DFT results

Compound, Space group, Case, Functional, Remark, Result
monoclinic RbH2PO3 (rubidium dihydrogen phosphite), #14, "F substituting for O (F_O), 4e site (0.45, 0.51, 0.85)", r2SCAN with HSE06 band edges, further charges may be stable, zero phonon line (hole capture at charge -1) 4.36 eV; relaxation energy (hole capture at charge -1) 2.36 eV; mean phonon energy (hole capture at charge -1) 71 meV; lower bound on the Huang Rhys factor (hole capture at charge -1) 33.3; classical barrier to nonradiative capture (hole capture at charge -1) 0.42 eV; emission peak if radiative (hole capture at charge -1) 2.00 eV
Li5Fe3Sn2O10, P-1, -, r2SCAN+U shifted to the HSE06 gap, -, refractive index at 589 nm (at 18° from a) 1.54; refractive index at 589 nm (at 44° from b) 1.94; refractive index at 589 nm (at 34° from c) 2.07
orthorhombic IrMo5V6, #71, -, DFT (r2SCAN), -, interband ε2 (0.5 eV) 104; interband ε2 (0.75 eV) 52; interband ε2 (1 eV) 47; interband ε2 (1.25 eV) 41; interband ε2 (1.5 eV) 34; interband ε2 (2 eV) 30
ε-silver vanadium oxide, -, -, DFT (r2SCAN), -, field gradient Vzz (Ag) 6.11 ×10²¹ V/m²; field gradient's asymmetry (Ag) 0.13
tetragonal CdCuAgSiS4, #82, free holes, HSE06 with spin–orbit coupling, -, Seebeck coefficient at 300 K (doping 1e+18 per cm³) 614 μV/K; Seebeck coefficient at 300 K (doping 1e+19 per cm³) 419 μV/K; Seebeck coefficient at 300 K (doping 1e+20 per cm³) 239 μV/K; Seebeck coefficient at 300 K (doping 1e+21 per cm³) 102 μV/K
cubic TlPtHfLi, #216, -, r2SCAN+rVV10, -, volume 17.1 Å³ per atom
AlGaN2, P3m1, +2.4% uniaxial strain along [0001], HSE06@PBE, -, calculated smallest direct gap 3.963 eV
monoclinic Zn2CdRbKSe4, #8, -, DFT (PBEsol), -, bulk modulus 30 GPa
monoclinic SnAg5Se5, #12, -, DFT (r2SCAN), -, "electrons per atom (filled shells, Ag 4d) 9.8; band centre from the Fermi level (filled shells, Ag 4d) -4.04 eV; electrons per atom (filled shells, Sn 5s) 1.5; band centre from the Fermi level (filled shells, Sn 5s) -7.31 eV; electrons per atom (filled shells, Sn 5p) 2.0; electrons per atom (filled shells, Se 4p) 4.7"
orthorhombic AlBiSr2Se5, #36, -, r2SCAN shifted to the HSE06 gap with spin–orbit coupling, -, calculated onset above band gap 0.22 eV; onset of direct absorption at 10 per μm 2.24 eV; direct absorption at 589 nm 4.6 per μm; efficiency of an ideal solar cell 0.5 μm thick by direct absorption 19.2 %
rhombohedral SnAg9Ca2, #166, -, DFT (r2SCAN), -, states at Fermi level with spin-orbit coupling 0.31 per eV per atom
SrCaF2Br2, P-1, -, DFT (r2SCAN), -, calculated band gap 5.42 eV